Computed values

[r²SCAN] In2Ga2Si3O10 (Fdd2): enthalpy of formation = -2.33 eV per atom
[r2SCAN+U] LiTi2Cl6 (C2/m): enthalpy of formation = -1.94 eV per atom
[r²SCAN] Ca2PtO4 (Pbam): enthalpy of formation = -2.21 eV per atom
[r2SCAN+D4] NH4Cl phase III: enthalpy of formation = -0.69 eV per atom [measured: NH4Cl (sal ammoniac, Pm-3m): formation enthalpy -75.15 kcal/mol]
[r2SCAN+rVV10] CsPO3 (P212121): enthalpy of formation = -2.50 eV per atom [measured: CsPO3 (phase not stated): formation enthalpy -296.7 kcal/mol (298 K)]
[r²SCAN] ThBeB5 (P4mm): enthalpy of formation = -0.41 eV per atom
[r²SCAN] Ce2N2Te (P-3m1): enthalpy of formation = -1.72 eV per atom
[GGA-PBE] KInSnS4 (P2_1/m): enthalpy of formation = -0.74 eV per atom
[r2SCAN+rVV10] TbBiTe3 (R-3m): enthalpy of formation = -0.94 eV per atom
[r2SCAN+rVV10] InSb2S4Cl (C2/m): enthalpy of formation = -0.62 eV per atom
[GGA-PBE] Eu2GdO2Cl3 (C2/m): enthalpy of formation = -2.73 eV per atom
[r²SCAN] CoVO4 (P4/nmm): enthalpy of formation = -1.82 eV per atom
[GGA-PBEsol] CsCl-type MgRh: enthalpy of formation = -0.38 eV per atom
[r2SCAN+rVV10] Cs3Sb2I9 (P-3m1): enthalpy of formation = -1.03 eV per atom
[r2SCAN+D4] Bi2Se3 (C2/m): enthalpy of formation = -0.38 eV per atom [measured: Bi2Se3 (R-3m): formation enthalpy -0.2906 eV/atom]
[r2SCAN+rVV10] CaNiSi2 (Cmcm): enthalpy of formation = -0.62 eV per atom